PBEsol gives Ag2 Ba1 Hf1 S4 [I222] a cell volume V (16 atoms) of 383.6 Å³.
MS-B86bl gives RhAsSe [P213] a unit cell volume of 210.9 Å³, a number of atoms in the cell of 12 and a volume per atom of 17.58 Å³.
r2SCAN+D4 gives Heusler Ni2TiGa [Fm-3m] a unit cell volume of 196.6 Å³ and a number of atoms in the cell of 16.
LDA predicts that In3ScN4 [P3m1] has a cell volume (8 atoms) of 119.7 Å³.